First-principles data

When Y₆Ir₄AgAu (I4/mmm, tetragonal) is calculated with PBEsol, the unit-cell volume is 492.0 Å³, the number of formula units Z is 2 and the volume per atom is 20.50 Å³.
When cotunnite-type calcium hydride (Pnma, orthorhombic) is calculated with PBEsol, the unit cell volume is 137.1 Å³ and the number of formula units Z is 4.
We ran r2SCAN on Li₃Ce₂USe₆ (C2/m, monoclinic) and found that its unit cell volume is 605.3 Å³ and its number of formula units Z is 2.
When Ag₅NiSn₂ (Pm, monoclinic) is calculated with PBEsol, the cell volume is 137.3 Å³ and the number of atoms in the cell is 8.